First-principles data

NiLa2Si (space group R3m, No. 160) by r2SCAN => volume-specific absorption cross-section σ_abs/V of a small sphere in H₂O (400–700 nm) 18 μm²/μm³, volume-specific absorption cross-section σ_abs/V of a small sphere in H₂O (700–1350 nm) 5.7 μm²/μm³
Al3RhSr2 (space group P63/mmc, No. 194) by r2SCAN => volume-specific absorption cross-section σ_abs/V of a small sphere in H₂O (400–700 nm) 18 μm²/μm³, volume-specific absorption cross-section σ_abs/V of a small sphere in H₂O (700–1350 nm) 7.0 μm²/μm³
Ba2Ga3Al (space group Fmmm) by r2SCAN => volume-specific absorption cross-section σ_abs/V of a small sphere in H₂O (400–700 nm) 15 μm²/μm³, volume-specific absorption cross-section σ_abs/V of a small sphere in H₂O (700–1350 nm) 7.1 μm²/μm³
Pt3NiY4 (space group Pmm2, No. 25) by r2SCAN => volume-specific absorption cross-section σ_abs/V of a small sphere in H₂O (400–700 nm) 19 μm²/μm³, volume-specific absorption cross-section σ_abs/V of a small sphere in H₂O (700–1350 nm) 6.3 μm²/μm³